{"formula": "RuNiP", "sg": "P-62m", "xc": "OFR2", "theoretical electronic band gap [eV]": 0.00}